DFT results

| compound | space group | functional | computed bandgap Eg for a single spin orientation [eV] |
|---|---|---|---|
| K6MnF12 | R-3, no. 148 | HSE06 | 5.46 |
| CaYMn2O6 | Pmc21, no. 26 | HSE06 | 4.72 |
| Rb2Zn3AcF12 | R-3m, no. 166 | HSE06 | 7.65 |
| Ba6RhTe2I3 | C2/m, no. 12 | HSE06 | 1.65 |